Calculated properties

Crystal  Theory  Remark  Conduction-band edge of CuInTe₂ above that of GaSb [eV]
film of CuInTe₂(110) on GaSb(110)  r2SCAN+rVV10  this method missed its lab check  -0.15